[r²SCAN shifted to the HSE06 gap] triclinic Ca2(BO3)(OH)·H2O (P1, #1): static index of refraction (electronic only) = 1.60, clamped-ion dielectric permittivity ε(∞) = 2.56, refractive index at 589 nm = 1.61, long-wavelength birefringence = 0.045, birefringence at a wavelength of 589 nm = 0.047, Abbe number (ν_d) = 63
[r²SCAN+rVV10 shifted to the HSE06 gap] monoclinic C4H7N3O (P21/c, #14): static index of refraction (electronic only) = 1.64, clamped-ion dielectric permittivity ε(∞) = 2.70, refractive index at 589 nm = 1.66, long-wavelength birefringence = 0.158, birefringence at a wavelength of 589 nm = 0.168, Abbe number (ν_d) = 51
[r²SCAN+rVV10 shifted to the HSE06 gap] Cs2Ag2ThSe4 (C2/m): static index of refraction (electronic only) = 2.41, clamped-ion dielectric permittivity ε(∞) = 5.81, refractive index at 589 nm = 2.61, long-wavelength birefringence = 0.142, birefringence at a wavelength of 589 nm = 0.224, lowest photon energy with direct absorption coefficient α_dir ≥ 1 μm⁻¹ = 2.47 eV
[r²SCAN+rVV10 shifted to the HSE06 gap] triclinic C10H6Cl4CuF2N2 (P-1, #2): static index of refraction (electronic only) = 1.74, clamped-ion dielectric permittivity ε(∞) = 3.02, refractive index at 589 nm = 1.77, long-wavelength birefringence = 0.239, birefringence at a wavelength of 589 nm = 0.250, Abbe number (ν_d) = 29